DFT results

Formula, Symmetry, System, Functional, Result
CdInPS, Pmn21, -, r2SCAN meta-GGA, "lattice thermal conductivity along the most conductive direction at 300 K (BTE, r2SCAN) 17.49 W/mK"
wurtzite GaP, P63mc, -, r2SCAN+rVV10, "lattice thermal conductivity along the most conductive direction at 300 K (BTE, r2SCAN) 115.27 W/mK"
ScAlO3, Pnma, "temperature: 300, grain: 20", r2SCAN meta-GGA, "lattice thermal conductivity along the most conductive direction at 300 K (BTE, r2SCAN) 34.80 W/mK; direction-averaged phonon thermal conductivity of the isotopically pure crystal at 300 K from the Boltzmann transport equation with r2SCAN 22.84 W/mK; four-phonon contribution to the total scattering rate of heat-carrying phonons at 300 K (BTE, r2SCAN) 3.0 %; κ-weighted median phonon MFP (r2SCAN, BTE, 300 K) 64.4 nm; a-axis lattice thermal conductivity at 300 K (r2SCAN, phonon BTE) 20.82 W/mK; lattice contribution to the thermal conductivity along b at 300 K (Boltzmann transport, r2SCAN meta-GGA) 34.80 W/mK"